According to r2SCAN, LaVO4 (P4/nbm) has a vibrational entropy at 50 K of 7.8 J/(mol K), a vibrational entropy at 100 K of 31.8 J/(mol K), a vibrational entropy at 200 K of 81.6 J/(mol K), a vibrational entropy at 298 K of 122.4 J/(mol K), a vibrational entropy at 600 K of 211.2 J/(mol K) and a vibrational entropy at 1000 K of 283.8 J/(mol K).
According to r2SCAN, PrScO3 (Pnma) has a vibrational entropy at 50 K of 6.5 J/(mol K), a vibrational entropy at 100 K of 24.5 J/(mol K), a vibrational entropy at 200 K of 66.5 J/(mol K), a vibrational entropy at 298 K of 102.5 J/(mol K), a vibrational entropy at 600 K of 179.5 J/(mol K) and a vibrational entropy at 1000 K of 241.0 J/(mol K).
At the r²SCAN+rVV10 level, RaPH (R3m) shows a vibrational entropy at 50 K of 18.3 J/(mol K), a vibrational entropy at 100 K of 41.4 J/(mol K), a vibrational entropy at 200 K of 74.1 J/(mol K), a vibrational entropy at 298 K of 96.6 J/(mol K), a vibrational entropy at 600 K of 140.4 J/(mol K) and a vibrational entropy at 1000 K of 174.9 J/(mol K).
At the r2SCAN level, Rb2Li2GeO4 (P-1) shows a vibrational entropy at 50 K of 27.9 J/(mol K), a vibrational entropy at 100 K of 73.8 J/(mol K), a vibrational entropy at 200 K of 153.9 J/(mol K), a vibrational entropy at 298 K of 218.7 J/(mol K), a vibrational entropy at 600 K of 354.6 J/(mol K) and a vibrational entropy at 1000 K of 464.4 J/(mol K).
According to r2SCAN, CaZnSbF (P4/nmm) has a vibrational entropy at 50 K of 18.4 J/(mol K), a vibrational entropy at 100 K of 52.4 J/(mol K), a vibrational entropy at 200 K of 107.2 J/(mol K), a vibrational entropy at 298 K of 143.6 J/(mol K), a vibrational entropy at 600 K of 211.6 J/(mol K) and a vibrational entropy at 1000 K of 262.0 J/(mol K).
At the r2SCAN level, YRu2Si2 (I4/mmm) shows a vibrational entropy at 50 K of 8.0 J/(mol K), a vibrational entropy at 100 K of 35.0 J/(mol K), a vibrational entropy at 200 K of 88.5 J/(mol K), a vibrational entropy at 298 K of 129.5 J/(mol K), a vibrational entropy at 600 K of 211.0 J/(mol K) and a vibrational entropy at 1000 K of 273.5 J/(mol K).
According to r2SCAN, kurgantaite (SrCaB5O9Cl·H2O) has a vibrational entropy at 50 K of 20 J/(mol K), a vibrational entropy at 100 K of 72 J/(mol K), a vibrational entropy at 200 K of 178 J/(mol K), a vibrational entropy at 298 K of 272 J/(mol K), a vibrational entropy at 600 K of 508 J/(mol K) and a vibrational entropy at 1000 K of 724 J/(mol K).
At the r²SCAN+U level, Ba4CoNbO8 (Cmmm) shows a vibrational entropy at 50 K of 32 J/(mol K), a vibrational entropy at 100 K of 109 J/(mol K), a vibrational entropy at 200 K of 252 J/(mol K), a vibrational entropy at 298 K of 363 J/(mol K), a vibrational entropy at 600 K of 585 J/(mol K) and a vibrational entropy at 1000 K of 757 J/(mol K).
When InS (Pnnm) is measured, the standard entropy is 67 J/(mol K) (298.15 K). According to r²SCAN+rVV10, indium(II) sulfide (InS) (R3m) has a vibrational entropy at 50 K of 10.6 J/(mol K), a vibrational entropy at 100 K of 26.2 J/(mol K), a vibrational entropy at 200 K of 51.2 J/(mol K), a vibrational entropy at 298 K of 68.8 J/(mol K), a vibrational entropy at 600 K of 102.2 J/(mol K) and a vibrational entropy at 1000 K of 127.4 J/(mol K).
At the r2SCAN level, MgHgZn2S4 (I-42m) shows a vibrational entropy at 50 K of 37.6 J/(mol K), a vibrational entropy at 100 K of 91.2 J/(mol K), a vibrational entropy at 200 K of 185.6 J/(mol K), a vibrational entropy at 298 K of 254.4 J/(mol K), a vibrational entropy at 600 K of 386.4 J/(mol K) and a vibrational entropy at 1000 K of 486.4 J/(mol K).
According to r2SCAN, ordered Cr2Se1.5S1.5 (R3) has a vibrational entropy at 50 K of 8.5 J/(mol K), a vibrational entropy at 100 K of 36.0 J/(mol K), a vibrational entropy at 200 K of 93.5 J/(mol K), a vibrational entropy at 298 K of 136.0 J/(mol K), a vibrational entropy at 600 K of 218.5 J/(mol K) and a vibrational entropy at 1000 K of 281.5 J/(mol K).
At the r2SCAN level, Pt7Cu (Fm-3m) shows a vibrational entropy at 50 K of 41.6 J/(mol K), a vibrational entropy at 100 K of 124.0 J/(mol K), a vibrational entropy at 200 K of 243.2 J/(mol K), a vibrational entropy at 298 K of 319.2 J/(mol K), a vibrational entropy at 600 K of 456.0 J/(mol K) and a vibrational entropy at 1000 K of 557.6 J/(mol K).
According to r²SCAN+U, nickel(II) metaphosphate (NiP2O6) (C2/c) has a vibrational entropy at 50 K of 7.2 J/(mol K), a vibrational entropy at 100 K of 30.6 J/(mol K), a vibrational entropy at 200 K of 86.4 J/(mol K), a vibrational entropy at 298 K of 135.9 J/(mol K), a vibrational entropy at 600 K of 252.9 J/(mol K) and a vibrational entropy at 1000 K of 355.5 J/(mol K).
According to r2SCAN, pentaniobium trisilicide (Nb5Si3) (I4/mcm) has a vibrational entropy at 50 K of 7.2 J/(mol K), a vibrational entropy at 100 K of 43.2 J/(mol K), a vibrational entropy at 200 K of 125.6 J/(mol K), a vibrational entropy at 298 K of 190.4 J/(mol K), a vibrational entropy at 600 K of 320.0 J/(mol K) and a vibrational entropy at 1000 K of 420.0 J/(mol K).
According to r2SCAN, AgRh(PO4)2 (P-1) has a vibrational entropy at 50 K of 16 J/(mol K), a vibrational entropy at 100 K of 52 J/(mol K), a vibrational entropy at 200 K of 132 J/(mol K), a vibrational entropy at 298 K of 203 J/(mol K), a vibrational entropy at 600 K of 367 J/(mol K) and a vibrational entropy at 1000 K of 508 J/(mol K).
According to r²SCAN+rVV10, SbSe (P-3m1) has a vibrational entropy at 50 K of 16.6 J/(mol K), a vibrational entropy at 100 K of 40.2 J/(mol K), a vibrational entropy at 200 K of 71.0 J/(mol K), a vibrational entropy at 298 K of 90.2 J/(mol K), a vibrational entropy at 600 K of 124.6 J/(mol K) and a vibrational entropy at 1000 K of 150.0 J/(mol K).
As measured, Pt5Se4 (P21/c) has a standard entropy of 327.3 J/(mol K) (298 K). According to r2SCAN, luberoite (Pt5Se4) has a vibrational entropy at 50 K of 33.3 J/(mol K), a vibrational entropy at 100 K of 107.1 J/(mol K), a vibrational entropy at 200 K of 229.5 J/(mol K), a vibrational entropy at 298 K of 311.4 J/(mol K), a vibrational entropy at 600 K of 464.4 J/(mol K) and a vibrational entropy at 1000 K of 577.8 J/(mol K).
According to r²SCAN+U, MgTiW(PO4)3 (Cc) has a vibrational entropy at 50 K of 18 J/(mol K), a vibrational entropy at 100 K of 70 J/(mol K), a vibrational entropy at 200 K of 187 J/(mol K), a vibrational entropy at 298 K of 292 J/(mol K), a vibrational entropy at 600 K of 533 J/(mol K) and a vibrational entropy at 1000 K of 742 J/(mol K).
At the r2SCAN level, LaSiP3 (P21/c) shows a vibrational entropy at 50 K of 12.0 J/(mol K), a vibrational entropy at 100 K of 40.0 J/(mol K), a vibrational entropy at 200 K of 92.5 J/(mol K), a vibrational entropy at 298 K of 132.5 J/(mol K), a vibrational entropy at 600 K of 213.0 J/(mol K) and a vibrational entropy at 1000 K of 275.0 J/(mol K).
At the r2SCAN level, Ca2Cu2ZrS5 (C2/m) shows a vibrational entropy at 50 K of 31 J/(mol K), a vibrational entropy at 100 K of 101 J/(mol K), a vibrational entropy at 200 K of 226 J/(mol K), a vibrational entropy at 298 K of 314 J/(mol K), a vibrational entropy at 600 K of 481 J/(mol K) and a vibrational entropy at 1000 K of 607 J/(mol K).
As measured, Rb2PtCl6 (Fm-3m) has a standard entropy of 406 J/(mol K) (298 K). According to r²SCAN+rVV10, rubidium chloroplatinate (Rb2PtCl6) (Fm-3m) has a vibrational entropy at 50 K of 59.4 J/(mol K), a vibrational entropy at 100 K of 142.2 J/(mol K), a vibrational entropy at 200 K of 263.7 J/(mol K), a vibrational entropy at 298 K of 344.7 J/(mol K), a vibrational entropy at 600 K of 496.8 J/(mol K) and a vibrational entropy at 1000 K of 610.2 J/(mol K).
According to r²SCAN+U, FeRhF6 (R-3) has a vibrational entropy at 50 K of 8.8 J/(mol K), a vibrational entropy at 100 K of 40.0 J/(mol K), a vibrational entropy at 200 K of 110.4 J/(mol K), a vibrational entropy at 298 K of 169.6 J/(mol K), a vibrational entropy at 600 K of 293.6 J/(mol K) and a vibrational entropy at 1000 K of 392.0 J/(mol K).
At the r2SCAN level, K2(OH)Br (P21/m) shows a vibrational entropy at 50 K of 25.5 J/(mol K), a vibrational entropy at 100 K of 67.0 J/(mol K), a vibrational entropy at 200 K of 127.0 J/(mol K), a vibrational entropy at 298 K of 167.0 J/(mol K), a vibrational entropy at 600 K of 244.0 J/(mol K) and a vibrational entropy at 1000 K of 302.5 J/(mol K).
At the r2SCAN level, spinel MgRh2O4 shows a vibrational entropy at 50 K of 4.2 J/(mol K), a vibrational entropy at 100 K of 18.9 J/(mol K), a vibrational entropy at 200 K of 62.3 J/(mol K), a vibrational entropy at 298 K of 106.4 J/(mol K), a vibrational entropy at 600 K of 208.6 J/(mol K) and a vibrational entropy at 1000 K of 293.3 J/(mol K).